Simulation summary

[r2SCAN+U] K3MoF7 (space group Cm): magnetisation = 0.12 T
[r²SCAN] AgCu2SiS4 (space group I-42m): magnetisation = 0.056 T, spin polarisation at Fermi level = -29 %
[r²SCAN] CdPdRh2O6 (cadmium palladium rhodium oxide) (space group Cmmm): magnetisation = 0.16 T, spin polarisation at Fermi level = -69 %
[r²SCAN] Fe4Ni15Sn intermetallic (space group P4/mmm): magnetisation = 1.15 T, spin polarisation at Fermi level = -51 %
[r²SCAN] NaUTiS4 (sodium uranium titanium sulfide) (space group Imma): magnetisation = 0.21 T, spin polarisation at Fermi level = 100 %
[r²SCAN] CuAl2-type iron hemiboride: magnetisation = 1.97 T, spin polarisation at Fermi level = -58 % [observed: saturation magnetisation = 1.51 T (293 K)]
[r²SCAN] Fe3Co2 (space group R-3m): magnetisation = 2.47 T, spin polarisation at Fermi level = -38 % [observed: Co0.4Fe0.6 (alloy): saturation magnetisation = 2.45 T (film, electrodeposited with boron reducer, as deposited)]
[r²SCAN] Ba3Pt2O7 (barium platinum oxide) (space group Cc): magnetisation = 0.060 T, spin polarisation at Fermi level = -99 %